{"formula": "AgPdCrO4", "sg": "Imma", "xc": "r2SCAN+U", "V/N [Å³ per atom]": 12}
{"formula": "AuCa2O2Br", "sg": "R-3m", "case": "-3% isotropic strain within the (0001) plane", "xc": "AM05", "V/N [Å³ per atom]": 19}
{"formula": "PdCoNb4Ti6", "sg": "I4/mmm", "case": "+1% isotropic strain within the (110) plane", "xc": "MACE-MPA-0 (machine-learned potential)", "V/N [Å³ per atom]": 17}
{"formula": "Co6TaTi", "sg": "Fm-3m", "xc": "vdW-DF2", "V/N [Å³ per atom]": 12}